Computed values

Crystal, Space group, Method, Remark, Energy of mixing from AlP and InP in the P63/mmc structure [meV/atom]
AlIn2P3, P6322, DFT-r2SCAN, doubtful: the cell and its end members may not have kept one structure, 80.99